Simulation summary

r2SCAN predicts that Zr2PdPtSn2 (space group #6) has an electron effective mass of 0.75 electron masses.
r2SCAN gives Sc2Ni3P4 (space group #115) a bulk modulus of 153 GPa.
PBEsol predicts that La6Al2O (space group #225) (uniaxially strained by -0.75% along [110]) has a lowest optical phonon at the zone centre (negative if imaginary) of 17.19 cm⁻¹.
r²SCAN+rVV10 gives P4/nmm Ta2Se(001) on Fm-3m YN(100) (remark: this method failed a lab check: work of separation) a work of separation of 0.60 J/m².
r²SCAN+rVV10 predicts that 2H-molybdenum diselenide (space group #194) has an electron effective mass of 0.62 electron masses. Experimentally, MoSe2 (P63/mmc) has an electron mass of 0.8 m_e (monolayer).
r2SCAN predicts that Sc3As2S (space group #194) has a volume of 19.8 Å³ per atom.
r²SCAN+rVV10 gives GeSiSe3 (space group #12) a field gradient Vzz (Ge) of -7.08 ×10²¹ V/m², a field gradient's asymmetry (Ge) of 0.24, a quadrupole coupling size (Ge) of 33.6 MHz, a highest NQR line (Ge) of 5.57 MHz, a field gradient Vzz (Si) of -1.41 ×10²¹ V/m² and a field gradient's asymmetry (Si) of 0.28.
HSE06+BSE predicts that Sc2GaF9 (space group #164) has a binding energy of the lowest direct exciton of 2.680 eV, an energy of the lowest bright exciton of 6.484 eV and a refractive index at 589 nm with excitons of 1.511.
r2SCAN gives Mg2ZrSn (space group #123) an elastic constant (C11) of 136 GPa, an elastic constant (C12) of 59.8 GPa, an elastic constant (C13) of 35.0 GPa, an elastic constant (C33) of 132 GPa, an elastic constant (C44) of 56.8 GPa and an elastic constant (C66) of 63.7 GPa.
PET-OMat-S (machine-learned potential) gives Mo6Ge2P (space group P-62m) a lowest optical phonon at the zone centre (negative if imaginary) of 66.63 cm⁻¹.
r2SCAN predicts that Au6Zn2Al (space group C2/m) has a permittivity at 633 nm (ε1) of -15 and a permittivity at 633 nm (ε2) of 17.
r²SCAN+rVV10 predicts that tetragonal CaMoO4(001) with a cubic HfN(100) overlayer has a shortest distance across of 1.95 Å and an interface dipole of -1.90 eV.